rhombohedral CsRbS (R-3m)
functional: PBEsol
cell volume (hexagonal axes, Z = 6): 722.7 Å³

rhombohedral Al2MgO4 (R3m)
functional: PET-MAD-S 1.6 (machine-learned potential)
cell volume (hexagonal axes, Z = 6): 393.6 Å³
volume per atom: 9.371 Å³

monoclinic N6Nb4TaZr (C2/m)
functional: PBEsol
cell volume: 257.3 Å³
number of formula units Z: 2
volume per atom: 10.72 Å³

BaSrHf2O6 (Imm2)
functional: LDA
cell volume: 271.2 Å³
number of atoms in the cell: 20

rhombohedral Nb3Pt2V3 (R32)
functional: r2SCAN
cell volume (hexagonal axes): 376.1 Å³
number of formula units Z: 3

orthorhombic Co2NiSi6 (Immm)
functional: LDA
cell volume (18 atoms): 222.8 Å³

tetragonal F6Mg2V (P42/mnm)
functional: r2SCAN+U
cell volume: 205.2 Å³
number of formula units Z: 2

tetragonal AuF6Hf (I4/mmm)
functional: r2SCAN
cell volume (Z = 2): 309.9 Å³

Ca2MgAu (P4/mmm)
functional: PBEsol
cell volume: 105.7 Å³
number of atoms in the cell: 4
volume per atom: 26.44 Å³

monoclinic O2Sn (C2/m)
functional: MACE-MPA-0 (machine-learned potential)
cell volume: 238.8 Å³
number of formula units Z: 6

tetragonal CoCrTi2 (P4/mmm)
functional: r2SCAN
cell volume (4 atoms): 52.97 Å³

Al2SeS2 (Cc)
functional: PBEsol
remark: doubtful: it relaxed to a cell whose proportions differ from the given one's by over 8%
cell volume (Z = 4): 448.7 Å³

cubic AcCaZn2 (Fm-3m)
functional: r2SCAN
cell volume: 438.1 Å³
number of formula units Z: 4
volume per atom: 27.38 Å³

tetragonal Cu3Ga4Ti (P4/mmm)
functional: MS-PBEl
cell volume: 111.4 Å³
number of formula units Z: 1

monoclinic FeLiO7P2 (P21)
functional: r2SCAN+U
cell volume: 258.3 Å³
number of atoms in the cell: 22
volume per atom: 11.74 Å³

tetragonal CaCdGa3 (I-4m2)
functional: r2SCAN
cell volume (Z = 2): 209.0 Å³

Ti2RhCu2Ge2Si2 (P4/nmm)
functional: r2SCAN
cell volume: 256.5 Å³
number of formula units Z: 2

hexagonal HfMoN2 (P-6m2)
functional: SCAN
cell volume (4 atoms): 43.29 Å³
volume per atom: 10.82 Å³

orthorhombic Hf3N4Nb (Pmmm)
functional: PBEsol
cell volume: 89.53 Å³
number of atoms in the cell: 8

trigonal AuBiS2 (P3m1)
functional: MACE-MPA-0 (machine-learned potential)
cell volume (Z = 1): 115.0 Å³
volume per atom: 28.74 Å³

MnCuTi2O6 (R3)
functional: PET-OMat-S (machine-learned potential)
cell volume (hexagonal axes, 30 atoms): 324.1 Å³

tetragonal HfMo4Ta5 (P4/mmm)
functional: SevenNet-l3i5 (machine-learned potential)
cell volume (Z = 1): 175.7 Å³

orthorhombic Nd4O4Se3 (Amm2)
functional: r2SCAN
cell volume (Z = 2): 441.8 Å³
volume per atom: 20.08 Å³

monoclinic Ba4Bi4InTl3 (Cm)
functional: optPBE-vdW
cell volume: 994.7 Å³
number of atoms in the cell: 24

rhombohedral In3MoO6 (R3)
functional: r2SCAN+U
cell volume (hexagonal axes, Z = 3): 378.9 Å³

tetragonal O2Ru (I41/amd)
functional: PBEsol
cell volume: 141.5 Å³
number of formula units Z: 4

HfZrPtTe6 (P3m1)
functional: r2SCAN+rVV10
cell volume (9 atoms): 263.5 Å³
volume per atom: 29.28 Å³

rhombohedral Br6CaMgTl2 (R-3)
functional: r2SCAN
cell volume (hexagonal axes): 960.5 Å³
number of atoms in the cell: 30

monoclinic Al2AsIn3N2P2 (Pm)
functional: PBEsol
cell volume (Z = 2): 386.7 Å³

Co5Al4 (I4/mmm)
functional: MACE-MPA-0 (machine-learned potential)
cell volume: 218.5 Å³
number of atoms in the cell: 18

tetragonal Au2CdGeTe4 (I-42m)
functional: PET-MAD-S 1.6 (machine-learned potential)
cell volume (Z = 2): 505.9 Å³

monoclinic GeMnO4 (P2/c)
functional: r2SCAN
cell volume: 109.4 Å³
number of atoms in the cell: 12